Within MEAM (force field), bcc Li (-2.25% biaxial strain in the (111) plane, other dimensions held) is found to have an average in-plane stress (σ$_{xx}$ + σ$_{yy}$)/2 (tensile > 0) of -0.385 GPa.